DFT results

Task: estimate the HSE06 result for C4H12N10O8 (P-1).
Answer: theoretical Eg^dir 2.72 eV and theoretical band-gap energy (incl. SOC) 2.56 eV

Task: estimate the r²SCAN result for zircon-type lutetium orthovanadate (I41/amd) (uniaxial strain ∥ [001]: +1.2%).
Answer: lowest q = 0 optical phonon frequency ν_opt (minus sign if imaginary) 99.76 cm^-1, average ε∞ 4.146, mean long-wavelength refractive index 2.036 and extraordinary minus ordinary refractive index 0.178

Task: estimate the r²SCAN with HSE06 band edges result for crystalline V on top of a-ZrO2, interfacial oxygen 4.5 nm⁻² (remark: a learned potential made the glass; doubtful).
Answer: p-type Schottky barrier 4.089 eV

Task: estimate the HSE06 result for LiMnI4 (P2/m).
Answer: highest Mn on-site moment magnitude within atom-centered spheres 4.36 μ_B and highest I on-site moment magnitude within atom-centered spheres 0.12 μ_B

Task: estimate the r²SCAN result for SrMn2S4 (Fdd2) (300 K).
Answer: a-axis lattice thermal conductivity 3.0 W/(m·K), κ_lat (b axis) 2.0 W/(m·K) and c-axis phonon thermal conductivity kph 2.2 W/(m·K)

Task: estimate the r²SCAN result for bismuth pyrotitanate (C2/m).
Answer: volume 14.6 Å3/atom

Task: estimate the r²SCAN result for Mg3Au (P63/mmc).
Answer: elastic stiffness C11 110 GPa, elastic stiffness C12 59.0 GPa, elastic stiffness C13 25.8 GPa, elastic stiffness C33 139 GPa and elastic stiffness C44 32.0 GPa

Task: estimate the r²SCAN with HSE06 band edges result for boron on the oxygen site in ferroelectric orthorhombic hafnium oxide (site 4a: 0.13 0.43 0.36) (remark: further charges may be stable).
Answer: trap level Et − Ev (3+/2+) 3.61 eV, trap depth Ec − Et (3+/2+) 2.47 eV, trap level Et − Ev (2+/1+) 3.85 eV, trap depth Ec − Et (2+/1+) 2.23 eV, trap level Et − Ev (1+/0) 3.92 eV and donor ionization energy (1+/0) 2.17 eV

Q: What does r²SCAN give for Hf2Nb3MoN6 (Amm2)?
A: The cell length a is 5.576 angstrom, the lattice parameter b is 3.003 angstrom, the lattice parameter c is 15.55 angstrom, the mass density is 10.40 g/cc, the nearest-neighbor distance averaged over all atoms is 2.193 angstrom and the minimum first-shell coordination distance d_min of Hf is 2.224 angstrom.

Task: estimate the r²SCAN result for Ba2AgZn4In3 (P-4m2).
Answer: number of 5s electrons per indium atom in filled states 1.6, centroid of the occupied In 5s PDOS (EF = 0) -5.43 eV, number of 5p electrons per indium atom in filled states 3.3 and centroid of the occupied In 5p PDOS (EF = 0) -1.98 eV

Q: What does r²SCAN+rVV10 give for CsTcHBr6 (P-1)?
A: The electron effective mass m* is 12.00 m_e.

Task: estimate the r²SCAN + spin-orbit coupling result for BaSrMgBi2 (Cmc21) (remark: The undoped crystal's own electrons and holes change the coefficient by 10 μV/K or more up to 10¹⁹ per cm³ at 600 K and up to 10¹⁹ at 900 K, and the second set's often at heavier doping and lower temperature too. Those values, of which some even have their sign reversed, hang on the gap, and on giving electrons and holes the same relaxation time. r2SCAN usually makes a gap too narrow. HSE06 gives these bands a gap of 0.32 eV).
Answer: σcc/τ at zero doping and T = 300 K 0.0059 ×10¹⁸ per Ω m s, σcc/τ at zero doping and T = 600 K 0.19 ×10¹⁸ per Ω m s and σcc/τ at zero doping and T = 900 K 0.72 ×10¹⁸ per Ω m s

Task: estimate the HSE06 result for C13H9ClFNO (Cc).
Answer: theoretical Eg^dir 4.70 eV and theoretical band-gap energy (incl. SOC) 4.61 eV

Task: estimate the r²SCAN result for Sr2Ru2Ga2C (C2/m).
Answer: number of 2p electrons per carbon atom in filled states 3.1 and centroid of the occupied C 2p PDOS (EF = 0) -3.97 eV

Q: What does r²SCAN give for amorphous (In2O3)0.28(SnO2)0.485(Ga2O3)0.235 (remark: a learned potential made the glass)?
A: The static relative permittivity is 15.488.

Task: estimate the HSE06 result for Sb2Se2S (Pnma) (carriers: electrons).
Answer: effective mass m* of electrons along the axis of smallest mass from the HSE06 hybrid functional 0.31 m_e, HSE06 conduction-band effective mass in the heavy-mass direction 0.99 m_e, electron density-of-states effective mass (HSE06) 0.66 m_e, assured electron density-of-states effective mass (HSE06) 0.65 m_e, HSE06 conduction-band complexity factor 1.9 and assured Fermi surface complexity factor for electrons from HSE06 1.9

Task: estimate the r²SCAN with HSE06 band edges result for Se on P's site in Sr3P14 (P21/c) (site 4e at 0.43 0.55 0.82) (remark: further charges may be stable).
Answer: zero-phonon line (ZPL) for hole capture at q = 0 1.56 eV, E_rel (h⁺ capture at q = 0) 0.64 eV, average vibrational quantum for hole capture by a center of charge 0 16 meV, lower bound on the Huang–Rhys factor S for hole capture in charge state 0 39.6, classical NMP hole-capture barrier (initial charge state 0) 0.34 eV and peak emission energy Eem for hole capture at charge 0 (if radiative) 0.93 eV

Q: What does r²SCAN with HSE06 band edges give for HfGe on Ge(110)?
A: The n-type Schottky barrier is 0.64 eV and the p-type Schottky barrier is 0.02 eV.

Q: What does r²SCAN give for Na4CuAuAs2 (C2/m) (300 K)?
A: The cutoff frequency for 50% of the phonon heat transport in 100 nm grains is 41 cm^-1 and the cutoff frequency for 90% of the phonon heat transport in 100 nm grains is 138 cm^-1.

Q: What does r²SCAN give for SrTiRh (P4/nmm)?
A: The color coordinate L* is 74, the CIE 1976 a* coordinate is -1, the CIE 1976 b* coordinate is 4 and the CIELAB chroma C* is 4.

Q: What does r²SCAN + spin-orbit coupling give for negative charge carriers (e⁻) in SrCd2As2 (P-3m1) (remark: The undoped crystal's own electrons and holes change the coefficient by 10 μV/K or more up to 10¹⁸ per cm³ at 900 K, and the second set's often at heavier doping and lower temperature too. Those values hang on the gap, and on giving electrons and holes the same relaxation time. r2SCAN usually makes a gap too narrow. HSE06 gives these bands a gap of 0.84 eV)?
A: The maximum PF/τ at 300 K with a Seebeck coefficient of at least 100 μV/K in magnitude is 4.1 ×10¹⁰ W/(m K² s).

Q: What does r²SCAN and HSE06 give for Gd2HfO5 (Cmcm)?
A: The position of the strongest infrared absorption band is 379 cm^-1, the IR intensity of the most intense mode is 2161 km/mol, the IR intensity summed over all modes is 7432 km/mol and the maximum polar LO phonon wavenumber is 758 cm^-1.

Q: What does B3LYP give for MgZnS2 (P-4m2)?
A: The theoretical Eg^dir is 3.95 eV, the mass density is 2.90 g/cc and the signed distance to the hull of all other phases (positive above) is 13 meV atom⁻¹.

Q: What does r²SCAN give for Sr2PdCu3Ge4 (P-4m2)?
A: The electric field gradient (EFG) Vzz at strontium nuclei is 1.02 ×10²¹ V/m², the asymmetry parameter of the electric field gradient at Sr is 0.56, the Sr quadrupolar coupling magnitude is 7.49 MHz, the highest ν_NQR(Sr) is 1.22 MHz, the electric field gradient (EFG) Vzz at palladium nuclei is 3.17 ×10²¹ V/m² and the asymmetry parameter of the electric field gradient at Pd is 0.00.

Q: What does r²SCAN+rVV10 give for BaLaAgTe3 (P21/m) (remark: without LO-TO splitting)?
A: The highest optical phonon frequency at Γ is 147 cm^-1.

Task: estimate the r²SCAN+U result for MnTa2(P2O7)3 (P21/c).
Answer: saturation magnetic polarisation Js 0.14 T

Q: What does HSE06 give for Rb2NaZnF6 (I4/mmm) (in the unit cell of K2NaZnF6)?
A: The theoretical electronic band gap is 0.00 eV.

Task: estimate the r²SCAN+rVV10 result for C2/m TaAs2(20-1) on I-42d SiO2(001).
Answer: shortest film–substrate distance 1.86 angstrom and potential step due to the interface dipole -1.93 eV

Q: What does r²SCAN+rVV10 give for Ta2NbSe2S4 (Cm)?
A: The Ta 5d contribution to N(EF) in states per eV per Ta atom is 0.47, the Nb 4d contribution to N(EF) in states per eV per Nb atom is 0.53, the Se 4p contribution to N(EF) in states per eV per Se atom is 0.068 and the S 3p contribution to N(EF) in states per eV per S atom is 0.066.

Q: What does r²SCAN shifted to the HSE06 gap give for AgBi(SeO4)2 (I-4)?
A: The direct-transition absorption onset at α = 1 × 10⁴ cm⁻¹ is 3.88 eV, the theoretical absorption edge offset above Eg is 0.27 eV, the direct-transition absorption onset at α = 10 × 10⁴ cm⁻¹ is 4.17 eV, the optical absorption coefficient for vertical transitions at a wavelength of 589 nm is 0.00 per μm and the limiting efficiency of a 0.5-micrometre-thick solar cell based on the direct absorption spectrum is 0.1 %.

Task: estimate the r²SCAN result for Na3POS3 (Cmc21).
Answer: E above hull 0.0 meV atom⁻¹, atomization energy per atom 3.70 eV atom⁻¹ and mass density 2.17 g/cc

Task: estimate the r²SCAN+rVV10 result for Sn3IrS8 (C2/m).
Answer: volume 21.1 Å3/atom